First-principles data

PET-MAD-S 1.6 (machine-learned potential) run on SrAu3Si2 (space group P-1, triclinic), Al dopant on a Si site (6-fold site), 1 of 8 replaced finished: substitution energy = -0.59 eV
r²SCAN+U run on CaAc3Mn4O12 (space group Amm2) finished: states at Fermi level with spin-orbit coupling = 0.08 per eV per atom
r²SCAN run on Mg3Ag6Ga2 (space group C2/m, monoclinic) finished: states at the Fermi level per eV per atom of its element (Ag 4d) = 0.036, states at the Fermi level per eV per atom of its element (Ga 4s) = 0.064, states at the Fermi level per eV per atom of its element (Ga 4p) = 0.45
r²SCAN run on La4IrAl (space group F-43m, cubic) finished: nearest neighbours (Al–Al) = 2.91 Å, nearest neighbours (La–Ir) = 2.91 Å, nearest neighbours (La–Al) = 3.54 Å
r²SCAN and r²SCAN+rVV10 run on BaSrAuSb (space group F-43m, cubic) (remark: signs depend on the cell's orientation) finished: ions' part of the Pockels coefficient (r41) = 0.67 pm/V
r²SCAN+U run on NiGa2GeO6 (space group C2/c, monoclinic), temp. 300 K finished: lattice thermal conductivity = 21 W/(m K), isotopically pure lattice thermal conductivity = 22 W/(m K), lattice thermal conductivity in 100 nm grains = 9.2 W/(m K), lattice thermal diffusivity = 7.3 mm²/s, isochoric heat capacity = 2.90 MJ/(m³ K), heat capacity weighted anharmonic linewidth percent of frequency = 0.92
r²SCAN run on TaTc (space group Pm-3m), (211) surface finished: surface energy = 3.42 J/m²
r²SCAN run on La2InAl5 (space group Amm2) finished: interband ε2 (0.5 eV) = 36, interband ε2 (0.75 eV) = 34, interband ε2 (1 eV) = 42, interband ε2 (1.25 eV) = 38, interband ε2 (1.5 eV) = 38, interband ε2 (2 eV) = 28
r²SCAN+rVV10 with HSE06 band edges run on C4H6N8S2 (space group P2_1/c, monoclinic), C vacancy, Wyckoff 4e, x = 0.4, y = 0.07, z = 0.14, equilibrated with the competing phases the compound would decompose into finished: formation energy with Fermi level in mid gap = 0.67 eV
r²SCAN + SOC run on BaLaAgS3 (space group Pnma, orthorhombic) finished: r2SCAN gap with the coupling = 2.17 eV
GGA-PBEsol run on Ag2AuGaF6 (space group C2/m, monoclinic) finished: lowest optical phonon at the zone centre (negative if imaginary) = 60.74 cm⁻¹
r²SCAN run on D022 NbAl3 (remark: metallic, and in good metals electrons carry most of the heat) finished: bulk over shear modulus = 1.19, longitudinal sound speed = 7.95 km/s, transverse sound speed = 5.01 km/s, mean sound speed = 5.51 km/s, Debye temperature = 655 K, minimum lattice thermal conductivity = 1.6 W/(m K)
r²SCAN run on Mg3Ir2Ga9 (space group Immm, orthorhombic) finished: mean interband ε2 from 800 to 2500 nm = 37
r²SCAN+rVV10 run on La6SbSe2S3 (space group C2/m) finished: mean Bader charge (La) = 1.56 e, mean Bader charge (Sb) = -1.65 e, mean Bader charge (Se) = -1.46 e, mean Bader charge (S) = -1.60 e
r²SCAN+rVV10 run on cubic InP (100) on a pyrite-type PtAs2 (100) substrate finished: work of separation = 1.89 J/m², shortest distance across = 2.26 Å, interface dipole = 0.451 eV
DD-RSH-CAM run on Hf3ZrO8 (space group P1, triclinic), H in an interstitial position finished: transition level above valence band (+1/-1) = 4.67 eV, transition level below conduction band (+1/-1) = 2.11 eV